Calculated properties

crystal & space group & functional & Bader volume averaged over Ba sites [Å^3] & Bader volume averaged over Ag sites [Å^3] & Bader volume averaged over Al sites [Å^3] \\
\hline
Ba4AgAl & P4/mmm, no. 123 & r2SCAN+rVV10 & 42.3 & 45.4 & 48.4 \\